Q: What does DFT-r2SCAN give for CaCu5-type Cu$_5$Sr?
A: The unit cell volume is 94.02 Å³ and the number of atoms in the cell is 6.

Task: estimate the DFT-r2SCAN result for BaGe$_5$ [Imma, #74].
Answer: unit cell volume (24 atoms) 570.7 Å³

Task: estimate the r2SCAN+U result for TiNiLa$_2$O$_6$ [P2$_1$/m, #11].
Answer: unit cell volume (Z = 2) 245.0 Å³

Q: What does DFT-PBEsol give for cubic perovskite PbBaO$_3$?
A: The unit cell volume (5 atoms) is 78.52 Å³.

Task: estimate the rev-vdW-DF2 result for EuGe2-type CaSi$_2$.
Answer: unit cell volume (3 atoms) 63.54 Å³

Q: What does DFT-PBE give for CrCs$_3$O$_4$F [I4/mcm, #140]?
A: The unit cell volume (36 atoms) is 835.2 Å³.

Task: estimate the DFT-r2SCAN result for LiAsN$_2$ [I$\bar{4}$2d, #122].
Answer: unit cell volume 173.6 Å³ and number of atoms in the cell 16

Q: What does DFT-r2SCAN give for CdAg$_2$SiSe$_3$Te [Cm, #8]?
A: The unit cell volume (Z = 2) is 432.9 Å³ and the volume per atom is 27.06 Å³.

Q: What does DFT-PBEsol give for Ge$_3$PbC$_4$ [Pm, #6]?
A: The unit cell volume (8 atoms) is 117.5 Å³ and the volume per atom is 14.69 Å³.

Q: What does r2SCAN+rVV10 give for Zr$_2$InSe$_4$ [P2/m, #10]?
A: The unit cell volume (Z = 1) is 195.0 Å³ and the volume per atom is 27.86 Å³.

Task: estimate the DFT-HSE06 result for Al$_{10}$WTa [P312, #149].
Answer: unit cell volume (12 atoms) 187.1 Å³

Task: estimate the DFT-r2SCAN result for Cu$_8$Pt [I4/mmm, #139].
Answer: unit cell volume (18 atoms) 215.3 Å³

Q: What does BEEF-vdW give for Co$_2$NdMgP$_2$ [P$\bar{3}$m1, #164]?
A: The unit cell volume is 92.86 Å³ and the number of atoms in the cell is 6.

Task: estimate the DFT-r2SCAN result for Sn$_3$Nb$_2$Sc$_4$N$_3$ [C2/c, #15].
Answer: unit cell volume (Z = 4) 784.3 Å³

Q: What does PET-MAD-S 1.6 (machine-learned potential) give for Hg$_5$CdS$_2$Se$_4$ [P1, #1]?
A: The unit cell volume (Z = 1) is 340.5 Å³.

Q: What does r2SCAN+rVV10 give for ordered W$_{0.5}$Mo$_{0.5}$Te$_2$ [P$\bar{6}$m2, #187]?
A: The unit cell volume is 155.1 Å³ and the number of atoms in the cell is 6.

Q: What does PET-MAD-S 1.6 (machine-learned potential) give for GaSc5N6 [Cm]?
A: The unit cell volume (24 atoms) is 311.3 Å³ and the volume per atom is 12.97 Å³.

Q: What does DFT-r2SCAN give for Pa$_2$Ba$_2$O$_7$ [Fd$\bar{3}$m, #227]?
A: The unit cell volume is 1562 Å³ and the number of atoms in the cell is 88.

Q: What does DFT-r2SCAN give for PaBe$_4$N$_4$ [I4/m, #87]?
A: The unit cell volume (18 atoms) is 153.2 Å³.

Task: estimate the DFT-PBE result for IrPd2NiGe2 [P-4m2].
Answer: unit cell volume (Z = 1) 89.31 Å³

Task: estimate the DFT-PBEsol result for Ru$_3$Cu [Pm$\bar{3}$m, #221].
Answer: unit cell volume (Z = 1) 52.13 Å³ and volume per atom 13.03 Å³

Task: estimate the DFT-r2SCAN result for Ga3SbAs2 [Cmc21].
Answer: unit cell volume (Z = 4) 593.3 Å³ and volume per atom 24.72 Å³

Task: estimate the LAK result for Pd$_2$Ti [I4/mmm, #139].
Answer: unit cell volume 97.14 Å³ and number of formula units Z 2

Q: What does MS2 give for Al$_2$FeO$_4$ [Fd$\bar{3}$m, #227]?
A: The unit cell volume (56 atoms) is 538.2 Å³.